Simulation summary

Ag2F(01-11)/BeSe(110) by r²SCAN+rVV10 (remark: this method failed a lab check: work of separation) -> work of separation 0.894 J/m²
PbWO4(101) with a Sn(100) overlayer by r²SCAN+rVV10 (remark: this method failed a lab check: a work of adhesion's change between two substrates) -> work of separation 0.39 J/m², work of adhesion (at most twice the metal's surface energy) 0.39 J/m², contact angle 110 degrees
Pt3Si(11-1)/LaGa2(0001) by r²SCAN+rVV10 -> work of separation 3.61 J/m², shortest distance across 2.69 Å, contact potential 1.88 eV
P-3m1 ThCu2P2(0001) on R-3m BaSiF6(11-20) by r²SCAN+rVV10 -> work of separation 0.35 J/m², shortest distance across 2.30 Å, interface dipole 0.20 eV